Within HSE06, of the electrons alone, at long wavelengths, TiBaOF4 (space group Pbcn) is found to have an optical anisotropy Δn of 0.314 and a refractive index n of 1.657.
Within r2SCAN+rVV10, BiLaBa3S6 (space group R-3c) is found to have a square root of the per-axis mean-square displacement (MSD) of Ba at 298 K of 0.104 angstrom, a square root of the per-axis mean-square displacement (MSD) of La at 298 K of 0.094 angstrom, a square root of the per-axis mean-square displacement (MSD) of Bi at 298 K of 0.090 angstrom and a square root of the per-axis mean-square displacement (MSD) of S at 298 K of 0.108 angstrom.
Sc2AsSe (space group Imma) (spin-orbit: if heavy) was studied in anisotropic Eliashberg theory in r2SCAN, where its superconducting transition temperature from anisotropic Eliashberg theory in r2SCAN, including any correction for spin-orbit coupling equals 0.0 K.
Within DFT-r2SCAN, Y2ZrGa9 (space group P4/mmm) is found to have a σ_abs/V for a small spherical nanoparticle in water at λ = 400–700 nm of 11 μm²/μm³ and a σ_abs/V for a small spherical nanoparticle in water at λ = 700–1350 nm of 4.2 μm²/μm³.